Computed values

formula  symmetry  case  theory  result
VRuIrGa  F-43m  at 4.5 GPa  HSE06 hybrid DFT  density of states within about 0.2 eV of the Fermi level 0.501 states/eV per atom; spin polarisation near the Fermi level 96.25 %; largest spin moment on one atom 1.184 μB
ScFe2Si2(110) slab  Pbcm, orthorhombic  terminated by Si over Fe, from the bulk band edges  r2SCAN meta-GGA  surface ionization energy 3.8 eV
ordered K0.5Li0.5CaMnV2P3O12  P1, triclinic  -  r²SCAN+U  calculated band gap 2.3 eV
MgZrNi2  Fm-3m, cubic  shear strain of +0.75% between the [001] and [110] directions  PBEsol+SOC  calculated band gap 0.0 eV
Na3Mo(PO4)2  P-3m1  -  r²SCAN+U  energy above hull 24 meV/atom; density 3.51 g/cm³
Ag3VSe4  P-43m, cubic  element: Ag  r²SCAN+rVV10, harmonic  lowest optical phonon at Γ (negative if imaginary) by r2SCAN 29 cm⁻¹; highest phonon at Γ without the LO shift by r2SCAN 306 cm⁻¹; lowest phonon among the waves that double the cell (negative if imaginary) by r2SCAN 12 cm⁻¹; most imaginary phonon (negative, or 0 if there is none) by r2SCAN 0 cm⁻¹; top of the phonon spectrum by r2SCAN 318 cm⁻¹; mean phonon frequency by r2SCAN 146 cm⁻¹
Pt4Pd6LiAu  I4/mmm  -  HSE06 hybrid DFT  calculated band gap 0.0 eV
VWRhPt  Pmmm, orthorhombic  shear strain of +1.5% between the [100] and [001] directions  r2SCAN meta-GGA  calculated band gap 0.0 eV